r2SCAN gives Sr2PtTiO6 in P21/c a hole effective mass mh* at 3° from [100] of 2.5 mₑ, a hole effective mass along the b axis of 2.5 mₑ and a hole eff. mass (3° from ab-plane normal) of 3.5 mₑ.
r²SCAN+rVV10 gives CsCuHfSe2S in Cmcm a DOS effective mass md* of the conduction band of 1.8 mₑ, a conduction-band effective DOS at 300 K of 5.8e+19 per cm³, an energy difference between the first and second conduction bands of 0.00 eV, a hole mass of 0.58 mₑ, a mdh* of 1.1 mₑ and an effective density of states for holes at T = 300 K of 2.9e+19 per cm³.
r²SCAN+rVV10 predicts that amorphous Al34.1Nb4.2O61.7 (remark: a learned potential made the glass) has a mass per unit volume of 3.474 g/cc, a modulus of elasticity of 153.820 GPa, an average cation CN of 4.737, a mean nearest-neighbour bond distance of 1.834 Å and a formation energy relative to the pure elements of -3.174 eV atom⁻¹.
r2SCAN predicts that SrTiO in P-1 has a crystal density of 4.83 g/cc, a formation energy ΔEcp relative to the most competing phases of 73 meV per atom, a cohesive energy (E_coh) of 5.04 eV atom⁻¹ and a N(EF) of 0.32 per eV per atom.
r2SCAN gives Ti2Ni9Al in P4/mmm an average QTAIM atomic volume of Ti of 8.8 Å³, an average QTAIM atomic volume of Ni of 12.4 Å³ and an average QTAIM atomic volume of Al of 5.1 Å³.
LDA gives Y2FeC in Immm a net magnetization of 0.1 μ_B/atom.
r2SCAN predicts that Sr3CaS2O2 in Cmmm (remark: doubtful: the cell and its end members may not have kept one structure) has an enthalpy of mixing ΔH_mix from the Cmmm end members Sr3CaO4 and Sr3CaS4 of 284.9 meV per atom.
r2SCAN gives CuAu-type NiPt a shear elastic modulus of 100 GPa, a modulus of elasticity of 263 GPa, a Poisson coefficient of 0.31, a crystal density of 16.1 g/cc, a bulk modulus B of 234 GPa and an A^U of 0.53.